crystal	space group	system	method	remark	result
TiNa2TeO6	R3, rhombohedral	-	r²SCANh	-	E_f -2.13 eV per atom
ordered Pd3In0.75Al0.25	P4/mmm, tetragonal	-	r2SCAN meta-GGA	-	B0 165 GPa
TaScO4	Pnc2, orthorhombic	temp. 300 K	r2SCAN meta-GGA	-	frequency ω at which the normalized cumulative κL of 100 nm grains reaches 50% 89 1/cm; frequency ω at which the normalized cumulative κL of 100 nm grains reaches 90% 264 1/cm
AuCa3Si3	C2/m, monoclinic	-	r2SCAN meta-GGA	-	E_f -0.67 eV per atom
CdZnTe2	I-42d	-	GGA-PBEsol	-	E_f -0.38 eV per atom
hexaiodobenzene (C6I6)	-	(001) in-plane biaxial strain of -2.25%, no out-of-plane cell relaxation	DFT-LDA	-	hole eff. mass (directional harmonic avg.) 1.472 mₑ
Cu2Mg3	P-3m1, trigonal	-	r2SCAN meta-GGA	-	unscreened intraband plasma energy 7.20 eV; lowest plasmon energy 11.19 eV; localised surface plasmon Q factor (−ε1/ε2) for 633 nm light 0.97; solar absorptance αs (opaque) 24 %; visible light transmission (VLT) through a 10 nm film 29 %; bandwidth of hyperbolic dispersion 0.00 eV
TiLaAs2	R-3m, rhombohedral	-	r2SCAN meta-GGA	-	number of electrons in occupied 5d states per La atom 2.1; number of electrons in occupied 4f states per La atom 0.2; centre of gravity of the occupied La 4f states with respect to the Fermi energy -1.91 eV; number of electrons in occupied 3d states per Ti atom 2.7; centre of gravity of the occupied Ti 3d states with respect to the Fermi energy -2.29 eV; number of electrons in occupied 4s states per As atom 1.5
MnBaGe2S6	C2/c, monoclinic	-	r2SCAN meta-GGA	-	Mn quadrupolar coupling constant CQ (absolute value) 19.6 MHz; highest NQR transition frequency for Mn 5.77 MHz; germanium electric field gradient (Vzz) -8.87 ×10²¹ V/m²; Ge-site field-gradient asymmetry parameter 0.69; Ge quadrupolar coupling constant CQ (absolute value) 42.0 MHz; highest NQR transition frequency for Ge 6.73 MHz
NiSi2Se5F	P-1	-	r²SCAN+rVV10	the magnetic order is undecided	net magnetic moment μ 0.11 μB/atom
SnPbAg2Cl6	R3, rhombohedral	-	r²SCAN shifted to the HSE06 gap + SOC	-	photon energy hν at the 1 per micron onset of direct absorption 3.62 eV; calculated absorption onset relative to the band gap 0.05 eV; photon energy hν at the 10 per micron onset of direct absorption 3.91 eV; direct optical absorption coefficient α at λ = 589 nm 0.00 per μm; theoretical maximum power conversion efficiency of a 0.5 μm thick solar cell from direct absorption 0.7 %
Ti4Ta2C3N3	P3m1, trigonal	-	GGA-PBEsol	-	density of states within about 0.4 eV of the Fermi energy 0.330 states/eV per atom; VRH shear modulus G 163.7 GPa; VRH-averaged elastic modulus E 414.0 GPa; c11 570.3 GPa; c12 169.8 GPa; c13 139.6 GPa
trigonal AgC2N3	-	sheared by +4.5% between the [0001] and [11-20] axes	r2SCAN meta-GGA	without LO-TO splitting	highest optical phonon frequency at Γ 2391 1/cm
SrIn2P2(0001) on a MgTe(11-20) substrate	-	-	r²SCAN+rVV10	-	W_sep 1.05 J/m2; closest atomic contact across the interface 2.81 angstrom; interface dipole -0.0108 eV
MgLaScCd	F-43m	+2% uniaxial strain along [100], other dimensions held	SevenNet-0 (machine-learned potential)	without LO-TO splitting	highest optical phonon frequency at Γ 153 1/cm
M'-TaDyO4	-	-	r2SCAN meta-GGA	-	E_f -3.58 eV per atom
KTi5Se8	C2/m	(40-1) surface, ending in half a plane of Se over Ti and, on the other side, ending in half a plane of Se over Se and Se	r2SCAN meta-GGA	-	mean surface energy γ 0.48 J/m2; average tensile surface stress (τ11 + τ22)/2 0.6 N/m
ZnGeAsP	I212121	(001) surface, ending in half a plane of As over ZnGe	r2SCAN meta-GGA	-	empty surface state depth below EC 0.53 eV; half the trace of the surface stress tensor (tensile positive) 1.2 N/m
TiGeO4	C2/m	C2/m order with 75% unlike pairs	HSE06 hybrid DFT	-	optical transition energy (median) 8.763 eV
Al4N3P	Pm, monoclinic	-	GGA-PBEsol	-	conduction-band effective mass 0.25 mₑ
TlGeRuO6	P312	-	r²SCAN + SOC	-	magnetocrystalline anisotropy constant 1.49 MJ/m³; magneto-crystalline anisotropy energy E_MCA 0.97 meV per magnetic atom
PtBa2O3(1 1 0)	Immm, orthorhombic	O termination above Ba2PtO2	r2SCAN meta-GGA	-	electron work function 3.96 eV
V3Sr2O8	C2/m, monoclinic	-	r²SCAN+U	-	stiffness matrix element C46 7.5 GPa
I4/mmm VNi3(001) on P4/nmm Ba2OTe(001)	-	-	r²SCAN+rVV10	-	closest atomic contact across the interface 2.75 angstrom; interface dipole 2.32 eV
LaNi9Zn2	P4/mbm	-	r2SCAN meta-GGA	-	La atomic magnetic moment μ(La) -0.08 Bohr magnetons
NiSe	R3m, rhombohedral	-	r2SCAN meta-GGA	-	Bader volume averaged over Ni sites 11.2 Å^3; Bader volume averaged over Se sites 20.9 Å^3
SnBiNaCl6	P-31c, trigonal	-	r²SCAN+rVV10	-	number of electrons in occupied 3p states per Cl atom 5.5; band center ε_3p − E_VBM of occupied Cl states -2.72 eV
C15H18ClNO4S	P2_1, monoclinic	-	r²SCAN+rVV10	-	electron effective mass mn* (density of states) 7.5 mₑ; effective density of states for electrons at T = 300 K 5.1e+20 cm^-3; ΔE to next CB 0.00 eV; hole effective mass mp* 9.8 mₑ; valence-band density-of-states effective mass 8.1 mₑ; effective density of states in the valence band at 300 K 5.8e+20 cm^-3
α-Tb2Si2O7(0 1 0)	-	O (out of 3 O) termination above O, 2 O (out of 3 O) and Si, from the bulk band edges	HSE06 hybrid DFT	4f levels left out	conduction band minimum below the vacuum level 1.93 eV
alpha-Mg2GeO4	-	Mg(i) defect	r²SCAN with HSE06 band edges	further charges may be stable	number of unpaired electrons (q = +2) 0.00; number of unpaired electrons (q = +1) 1; number of unpaired electrons (q = 0) 0.00
Cs2TlCa2F7	I4/mmm	-	r²SCAN shifted to the HSE06 gap	-	photon energy hν at the 1 per micron onset of direct absorption 6.40 eV; calculated absorption onset relative to the band gap 0.00 eV; photon energy hν at the 10 per micron onset of direct absorption 6.43 eV; direct optical absorption coefficient α at λ = 589 nm 0.00 per μm; theoretical maximum power conversion efficiency of a 0.5 μm thick solar cell from direct absorption 0.0 %
Ru(11-20)/ML SnO junction	-	-	r²SCAN+rVV10 with HSE06 band edges	the sheet didn't stay whole; this method failed a lab check: a barrier's change between two contacts, against spectra	electron Schottky barrier 2.59 eV; hole Schottky barrier 1.40 eV